Li on Zn's site next to a vacancy of Zn in wurtzite ZnO (P63mc) was studied in r²SCAN (remark: Li_Zn probably holds its hole too weakly here), where its binding energy (isolated defects minus complex) for (Li_Zn–Va_Zn)^-2 formed from Li_Zn^-1 + Va_Zn^-1 equals -0.37 eV and its binding energy (isolated defects minus complex) for (Li_Zn–Va_Zn)^-3 formed from Li_Zn^-1 + Va_Zn^-2 equals -0.90 eV.
A vacancy of O next to interstitial H in monoclinic ZrO2 (P21/c) was studied in r²SCAN (remark: the atom fills the vacancy), where its binding energy (isolated defects minus complex) for (Va_O–H_i)^+1 formed from Va_O^0 + H_i^+1 equals 2.76 eV and its binding energy (isolated defects minus complex) for (Va_O–H_i)^0 formed from Va_O^+1 + H_i^-1 equals 1.82 eV.
The (Lu_Hf + La_Hf) complex in monoclinic HfO2 (P21/c, monoclinic) was studied in r²SCAN, where its binding energy (isolated defects minus complex) for (La_Hf–Lu_Hf)^-2 formed from La_Hf^-1 + Lu_Hf^-1 equals -0.15 eV.
The (Y_Zr + Sr_Hf) complex in Hf1 O4 Zr1 (Pc, monoclinic) (an ordered alloy) was studied in HSE06 (remark: the host may rearrange around Sr_Hf–Y_Zr(+1); the host may rearrange around Sr_Hf(+2)), where its binding energy (isolated defects minus complex) for (Sr_Hf–Y_Zr)^+1 formed from Sr_Hf^+2 + Y_Zr^-1 equals 0.31 eV.
The (Va_Mg + N_O) complex in periclase (MgO) was studied in HSE06 (remark: N_O–v_Mg can rearrange into a lower defect), where its binding energy (isolated defects minus complex) for EF = Ev + Eg/2 equals -0.52 eV, its binding energy (isolated defects minus complex) for n-type limit, EF = Ec equals -1.63 eV and its binding energy (isolated defects minus complex) for neutral pair from neutral constituents equals 2.23 eV.
The (F_i + Mg_Zn) complex in Ga1 In1 O4 Zn1 (P2/m, monoclinic) (an ordered alloy) was studied in PBE0 (remark: Mg_Zn–F_i can rearrange into a lower defect; F_i can rearrange into a lower defect), where its binding energy (isolated defects minus complex) for (Mg_Zn–F_i)^+2 formed from Mg_Zn^0 + F_i^+2 equals 0.29 eV, its binding energy (isolated defects minus complex) for (Mg_Zn–F_i)^0 formed from Mg_Zn^0 + F_i^0 equals 0.31 eV and its binding energy (isolated defects minus complex) for (Mg_Zn–F_i)^-1 formed from Mg_Zn^0 + F_i^-1 equals 0.32 eV.
The (In_Ga + Cl_O) complex in monoclinic Ga2O3 was studied in r²SCAN, where its binding energy (isolated defects minus complex) for (Cl_O–In_Ga)^+1 formed from Cl_O^+1 + In_Ga^0 equals -0.14 eV.
The (Zr_La + Si_La) complex in hexagonal La2O3 was studied in HSE06 (remark: the host may rearrange around Si_La–Zr_La(0); a level of Zr_La(0) may be missing), where its binding energy (isolated defects minus complex) for neutral pair from neutral constituents equals 0.94 eV.
The (Zn_Al + Ge_Al) complex in corundum (Al2O3) was studied in HSE06 (remark: some electrons of Ge_Al–Zn_Al(-4) may be the host's own; Ge_Al–Zn_Al(-4) may not be converged; some electrons of Ge_Al(-3) may be the host's own), where its binding energy (isolated defects minus complex) for (Ge_Al–Zn_Al)^-4 formed from Ge_Al^-3 + Zn_Al^-1 equals -0.94 eV.
Within HSE06, N on O's site next to a vacancy of O in rutile SnO2 (P42/mnm) (remark: N_O–v_O(+6) may not be converged; the host may rearrange around N_O–v_O(+6); N_O(+5) can rearrange into a lower defect; N_O(+5) may not be converged; the host may rearrange around N_O(+5)) is found to have a binding energy (isolated defects minus complex) for p-type limit, EF = Ev of -2.26 eV.